Calculated properties

KBaB₅O₉ in P2₁/c, #14 by r2SCAN shifted to the HSE06 gap => refractive index at long wavelengths 1.58, electronic permittivity 2.49, refractive index at 589 nm 1.59, birefringence at long wavelengths 0.030, birefringence at 589 nm 0.031, Abbe number 77
K₃HCl₂ in Immm, #71 by r2SCAN+rVV10 shifted to the HSE06 gap => refractive index at long wavelengths 1.56, electronic permittivity 2.42, refractive index at 589 nm 1.58, birefringence at long wavelengths 0.005, birefringence at 589 nm 0.007, Abbe number 33
Ra₂MnPuO₆ in Fmmm, #69 by r2SCAN+U shifted to the HSE06 gap => refractive index at long wavelengths 2.17, electronic permittivity 4.73, refractive index at 589 nm 2.25, birefringence at long wavelengths 0.125, birefringence at 589 nm 0.139, Abbe number 17
C₄H₁₂Cl₂CuN₂₀ in P4nc, #104 by r2SCAN+rVV10 shifted to the HSE06 gap => refractive index at long wavelengths 1.69, electronic permittivity 2.87, refractive index at 589 nm 1.71, birefringence at long wavelengths 0.056, birefringence at 589 nm 0.060, Abbe number 52
C₁₆H₂₄Br₂N₄O₂S₂ in P1̄, #2 by r2SCAN+rVV10 shifted to the HSE06 gap => refractive index at long wavelengths 1.78, electronic permittivity 3.18, refractive index at 589 nm 1.83, birefringence at long wavelengths 0.203, birefringence at 589 nm 0.230, Abbe number 25
RaMn₂As₂ in I4/mmm, #139 by r2SCAN+rVV10 shifted to the HSE06 gap => refractive index at long wavelengths 3.23, electronic permittivity 10.4, refractive index at 589 nm 3.81, birefringence at long wavelengths 0.080, birefringence at 589 nm 0.279, onset of direct absorption at 1 per μm 1.37 eV
(NH4)2C8O4F4 in C2/m by r2SCAN+rVV10 shifted to the HSE06 gap => refractive index at long wavelengths 1.71, electronic permittivity 2.92, refractive index at 589 nm 1.75, birefringence at long wavelengths 0.299, birefringence at 589 nm 0.341, Abbe number 25
RbCeCl₅ in C2/c, #15 by r2SCAN+rVV10 shifted to the HSE06 gap => refractive index at long wavelengths 1.84, electronic permittivity 3.38, refractive index at 589 nm 1.93, birefringence at long wavelengths 0.135, birefringence at 589 nm 0.172, Abbe number 9.8
Bi₃ScO₆ in P2₁/c, #14 by r2SCAN shifted to the HSE06 gap => refractive index at long wavelengths 2.44, electronic permittivity 5.93, refractive index at 589 nm 2.55, birefringence at long wavelengths 0.040, birefringence at 589 nm 0.042, Abbe number 17
Na₂Tl₂CoF₆ in C2/m, #12 by r2SCAN+U shifted to the HSE06 gap => refractive index at long wavelengths 1.75, electronic permittivity 3.07, refractive index at 589 nm 1.81, birefringence at long wavelengths 0.117, birefringence at 589 nm 0.158, Abbe number 18
LiAgZnF₄ in Imma, #74 by r2SCAN shifted to the HSE06 gap => refractive index at long wavelengths 1.55, electronic permittivity 2.40, refractive index at 589 nm 1.56, birefringence at long wavelengths 0.010, birefringence at 589 nm 0.012, Abbe number 51
RbNaAt₂ in R3̄m, #166 by r2SCAN shifted to the HSE06 gap+SOC => refractive index at long wavelengths 1.92, electronic permittivity 3.68, refractive index at 589 nm 2.02, birefringence at long wavelengths 0.008, birefringence at 589 nm 0.010, Abbe number 10
Y₂Ge₂O₇ (yttrium digermanate) in C2/m, #12 by r2SCAN shifted to the HSE06 gap => refractive index at long wavelengths 1.76, electronic permittivity 3.09, refractive index at 589 nm 1.78, birefringence at long wavelengths 0.037, birefringence at 589 nm 0.039, Abbe number 53 [experiment: Y2Ge2O7 (P41212): refractive index = 1.84]
C₁₆H₂₀N₆O₈Zn in P1̄, #2 by r2SCAN+rVV10 shifted to the HSE06 gap => refractive index at long wavelengths 1.83, electronic permittivity 3.36, refractive index at 589 nm 1.91, birefringence at long wavelengths 0.453, birefringence at 589 nm 0.536, Abbe number 13
Tl₃TeF in Pm3̄m, #221 by r2SCAN+rVV10 shifted to the HSE06 gap => refractive index at long wavelengths 3.68, electronic permittivity 13.5, refractive index at 589 nm 3.91, onset of direct absorption at 1 per μm 1.12 eV, computed onset above band gap 0.73 eV, onset of direct absorption at 10 per μm 1.56 eV
KNa₂MnS₄ in I4̄2m, #121 by r2SCAN+rVV10 shifted to the HSE06 gap => refractive index at long wavelengths 2.32, electronic permittivity 5.37, refractive index at 589 nm 3.09, birefringence at long wavelengths 0.053, birefringence at 589 nm 0.175, onset of direct absorption at 1 per μm 2.01 eV
FeGeOSe in P2₁2₁2₁, #19 by r2SCAN shifted to the HSE06 gap => refractive index at long wavelengths 2.98, electronic permittivity 8.90, refractive index at 589 nm 3.62, birefringence at long wavelengths 0.199, birefringence at 589 nm 0.387, onset of direct absorption at 1 per μm 1.81 eV
Ba₂LaZnSe₅ in Cmc2₁, #36 by r2SCAN+rVV10 shifted to the HSE06 gap => refractive index at long wavelengths 2.72, electronic permittivity 7.41, refractive index at 589 nm 2.75, birefringence at long wavelengths 0.469, birefringence at 589 nm 1.070, onset of direct absorption at 1 per μm 1.08 eV
C₂H₆BF₄N₅ in P1̄, #2 by r2SCAN+rVV10 shifted to the HSE06 gap => refractive index at long wavelengths 1.56, electronic permittivity 2.43, refractive index at 589 nm 1.58, birefringence at long wavelengths 0.262, birefringence at 589 nm 0.280, Abbe number 45
BaSr2MoN4 in Pmn21 by r2SCAN shifted to the HSE06 gap => refractive index at long wavelengths 2.30, electronic permittivity 5.27, refractive index at 589 nm 2.43, birefringence at long wavelengths 0.037, birefringence at 589 nm 0.047, Abbe number 13
tetragonal lanthanum orthovanadate by r2SCAN shifted to the HSE06 gap => refractive index at long wavelengths 2.00, electronic permittivity 4.01, refractive index at 589 nm 2.05, birefringence at long wavelengths 0.163, birefringence at 589 nm 0.177, Abbe number 28
C26H20N4O18Tb2 in P-1 by r2SCAN+rVV10 shifted to the HSE06 gap => refractive index at long wavelengths 1.78, electronic permittivity 3.18, refractive index at 589 nm 1.83, birefringence at long wavelengths 0.367, birefringence at 589 nm 0.417, Abbe number 21
AgRuF₆ in R3̄, #148 by r2SCAN shifted to the HSE06 gap => refractive index at long wavelengths 2.08, electronic permittivity 4.33, refractive index at 589 nm 4.18, birefringence at long wavelengths 0.128, birefringence at 589 nm 1.271, onset of direct absorption at 1 per μm 2.01 eV
LiScNiSi in F4̄3m, #216 by r2SCAN shifted to the HSE06 gap => refractive index at long wavelengths 4.23, electronic permittivity 17.9, refractive index at 589 nm 4.66, onset of direct absorption at 1 per μm 1.35 eV, computed onset above band gap 0.40 eV, onset of direct absorption at 10 per μm 1.40 eV
Bi4Ti3O12 in Cc by r2SCAN shifted to the HSE06 gap+SOC => refractive index at long wavelengths 2.43, electronic permittivity 5.90, refractive index at 589 nm 2.53, birefringence at long wavelengths 0.058, birefringence at 589 nm 0.070, Abbe number 19 [experiment: Bi4Ti3O12 (phase not stated): refractive index = 2.59 (single crystal)]
PtGaTaO₆ in P4₂nm, #102 by r2SCAN shifted to the HSE06 gap => refractive index at long wavelengths 2.32, electronic permittivity 5.40, refractive index at 589 nm 2.41, birefringence at long wavelengths 0.154, birefringence at 589 nm 0.166, Abbe number 20
ScP₂O₇ in P2₁, #4 by r2SCAN shifted to the HSE06 gap => refractive index at long wavelengths 2.98, electronic permittivity 8.86, refractive index at 589 nm 1.29, birefringence at long wavelengths 1.409, birefringence at 589 nm 0.218, onset of direct absorption at 1 per μm 0.54 eV
BaAg2SiSe2S2 in C2 by r2SCAN+rVV10 shifted to the HSE06 gap => refractive index at long wavelengths 2.46, electronic permittivity 6.07, refractive index at 589 nm 2.63, birefringence at long wavelengths 0.181, birefringence at 589 nm 0.222, onset of direct absorption at 1 per μm 2.84 eV
NaSi (sodium monosilicide) in C2/c, #15 by r2SCAN shifted to the HSE06 gap => refractive index at long wavelengths 3.02, electronic permittivity 9.11, refractive index at 589 nm 3.92, birefringence at long wavelengths 0.087, birefringence at 589 nm 0.336, onset of direct absorption at 1 per μm 1.83 eV
SrCrN₂ in P2₁/c, #14 by r2SCAN shifted to the HSE06 gap => refractive index at long wavelengths 3.54, electronic permittivity 12.5, birefringence at long wavelengths 2.113, birefringence at 589 nm 2.467, onset of direct absorption at 1 per μm 1.29 eV
YbHCl in P4/nmm by r2SCAN shifted to the HSE06 gap => refractive index at long wavelengths 2.13, electronic permittivity 4.56, refractive index at 589 nm 2.27, birefringence at long wavelengths 0.068, birefringence at 589 nm 0.110, onset of direct absorption at 1 per μm 2.63 eV
LaP₅ (lanthanum pentaphosphide) in P2₁/m, #11 by r2SCAN shifted to the HSE06 gap => refractive index at long wavelengths 3.25, electronic permittivity 10.6, refractive index at 589 nm 3.81, birefringence at long wavelengths 0.189, birefringence at 589 nm 0.066, onset of direct absorption at 1 per μm 1.38 eV